CoAsO4 in C2/m, No. 12 (at 2 GPa) was studied in G0W0+BSE, where its energy of the lowest optically active exciton equals 2.627 eV.